Task: estimate the DFT (r2SCAN) result for NbSiO4 (No. 1) (ISPIN = 1).
Answer: volume 12.9 Å³/atom

Task: estimate the DFT (r2SCAN) result for PdIrRh (No. 59).
Answer: colour CIELAB (L*) 92, colour CIELAB (a*) -1, colour CIELAB (b*) 3 and colour CIELAB (C*) 3